Computed values

r2SCAN+U gives BaNd₂CoO₅ in Immm a bulk/shear modulus ratio of 2.23, a longitudinal elastic wave velocity (vl) of 5.47 km/s, a vt of 2.90 km/s, an average elastic wave velocity vm of 3.24 km/s, a T_Debye of 391 K and a κ_min of 1.0 W/(m K).

HSE06 hybrid DFT predicts that Mg on Ga's site next to S on O's site in β-Ga2O3 in C2/m has a metastable trap level Et − Ev (4+/3+) of 0.28 eV, a metastable trap depth Ec − Et (4+/3+) of 3.90 eV, a metastable trap level Et − Ev (3+/2+) of 2.62 eV, a metastable trap depth Ec − Et (3+/2+) of 1.56 eV, a metastable trap level Et − Ev (2+/+) of 0.85 eV and a metastable trap depth Ec − Et (2+/+) of 3.34 eV.

r2SCAN+rVV10 predicts that CoGaTaS5 in P-3m1 has a ρ of 5.39 g/cm³, an E_hull (compound itself excluded from the hull) of 55 meV per atom, a cohesive energy (E_coh) of 4.80 eV atom⁻¹ and a DOS at EF of 0.30 per eV per atom.

r2SCAN meta-GGA predicts that TiTa2AlC2 in P63/mmc has a magnitude of CQ(Ta) of 1094 MHz, a position of the highest-frequency peak in the tantalum NQR spectrum of 234 MHz, an electric field gradient Vzz at Al of -3.86 ×10²¹ V/m², a quadrupole asymmetry parameter for aluminum of 0.00, a magnitude of CQ(Al) of 13.7 MHz and a position of the highest-frequency peak in the aluminum NQR spectrum of 4.10 MHz.

r2SCAN shifted to the HSE06 gap gives Cs₃BiF₇ in Cm a refractive index extrapolated to infinite wavelength of 1.55, an electronic part of the relative permittivity (εel) of 2.41, an optical constant n at 589 nm of 1.58 and a long-wavelength birefringence of 0.018.

r2SCAN meta-GGA predicts that amorphous Fe₀.₆₄Si₀.₂B₀.₁₆ (remark: a learned potential made the glass) has a mass density of 6.64 g/cm³.

r2SCAN meta-GGA gives KCo₂Te₂ in Cmcm a calculated energy gap of 0.47 eV.

HSE06 hybrid DFT predicts that a Na-for-Cd substitution neighboring a Na-for-Cd substitution in zinc blende cadmium telluride (remark: a lower state of Na_Cd–Na_Cd(0) may be missing) has an Eb for (Na_Cd-Na_Cd)⁰ formed from Na_Cd⁻ + Na_Cd⁻ + 2 h⁺ (positive if bound) of 0.90 eV.

r2SCAN meta-GGA predicts that Ba₃Ho₂WO₉ in P3̄m1 has a density-of-states mass of conduction electrons of 1.8 m_0, a CB effective density of states at 300 K of 5.9e+19 cm⁻³, an energy separation to the next conduction band of 0.10 eV, an effective mass (holes) of 2.2 m_0, a mh* (DOS) of 2.5 m_0 and a valence band effective density of states Nv at 300 K of 1e+20 cm⁻³.

r2SCAN meta-GGA gives Ni7PtSi8 in P-1 (at 300 K) (remark: metallic, and in good metals electrons carry most of the heat; the lattice part leaves out scattering by electrons, so may be too high) a phonon thermal conductivity of 4.9 W/(m K), a lattice contribution to thermal conductivity in the isotopically pure limit of 4.9 W/(m K), a κ_lat (grain size 100 nm) of 3.1 W/(m K), a lattice contribution to the thermal diffusivity of 1.7 mm²/s, an isochoric heat capacity per unit volume of 2.94 MJ/(m³ K) and a mode-heat-capacity-weighted average anharmonic linewidth as a percentage of frequency of 1.2.

r2SCAN meta-GGA predicts that Hf₂ZrBi in P4/mmm has a ρλ along the worst axis of 14.7 ×10⁻¹⁶ Ω m².

HSE06 hybrid DFT predicts that the Be vacancy in BeGeN₂ in Pna2₁ (remark: further charges may be stable) has a trap level Et − Ev (2+/0) of 0.91 eV, a trap depth Ec − Et (2+/0) of 4.12 eV, a trap level Et − Ev (0/-) of 1.09 eV, a trap depth Ec − Et (0/-) of 3.94 eV, a trap level Et − Ev (-/2-) of 1.71 eV and a trap depth Ec − Et (-/2-) of 3.32 eV.

r2SCAN meta-GGA predicts that Ca₁₂Zn₆Ga in Im3̄ has a L* of 85, an a* coordinate in CIELAB color space of -1, a b* value of 7 and a chroma C* of 7.

DFT (PBEsol) predicts that a Ge-for-Al substitution in AgAuAl₂O₄ in P6̄m2 (on 1 of 8 sublattice sites) has a calculated energy of the lowest unoccupied state relative to the highest occupied state of 0.000 eV.

r2SCAN meta-GGA predicts that Y₄AuTeS₂ in P2/m has a stiffness coefficient c11 of 116 GPa, a stiffness coefficient c12 of 39.7 GPa, a stiffness coefficient c13 of 67.7 GPa, a stiffness coefficient c22 of 131 GPa, a stiffness coefficient c23 of 64.3 GPa and a stiffness coefficient c33 of 112 GPa.

r2SCAN meta-GGA predicts that CaGa₂Bi in P4/mmm has a C_abs/V of a small sphere in water (400–700 nm) of 11 μm²/μm³ and a C_abs/V of a small sphere in water (700–1350 nm) of 2.5 μm²/μm³.

r2SCAN+rVV10 predicts that C₁₆H₁₈N₄S₂ in P2₁/c has an energy above the hull (EAH) of 184 meV per atom, a cohesive energy (E_coh) of 4.81 eV atom⁻¹ and a ρ of 1.40 g/cm³.

r2SCAN meta-GGA predicts that LaInO in P4/nmm has a bulk modulus B of 62 GPa.

MS0 gives SrPdTl in P-62m a V/N of 25.3 A^3/atom.

r2SCAN + SOC predicts that Fr2AgSbBr6 in Fm-3m has a spin-splitting energy ΔE (VB) of 0.00 meV, a valence-band spin-splitting constant of 0.00 eV Å, a conduction-band spin splitting of 0.00 meV and a spin-splitting strength α in the conduction band of 0.00 eV Å.

LAK predicts that NiRhSi4 in P4/mmm (remark: doubtful) has a density of states N(E) averaged over approximately EF ± 0.4 eV of 0.222 states/eV per atom.

r2SCAN meta-GGA predicts that CuPt₂CoAl₄ in Cmmm has a ΔEf of -0.70 eV atom⁻¹.

r2SCAN+U predicts that Sr4Mn3O10 in I4/mmm has a density-of-states mass of conduction electrons of 1.4 m_0, a CB effective density of states at 300 K of 4e+19 cm⁻³, an energy of the next same-spin conduction band above the lowest conduction band of 0.00 eV, an effective mass (holes) of 1.7 m_0, a mh* (DOS) of 2.3 m_0 and a valence band effective density of states Nv at 300 K of 8.8e+19 cm⁻³.

r2SCAN+rVV10 with HSE06 band edges gives the Ti(101̄1)/ZnRh₂O₄(111) interface (remark: this method failed a lab check: a barrier's change between two metals on one substrate) an n-type Schottky barrier of 1.05 eV and a p-type Schottky barrier of 1.88 eV.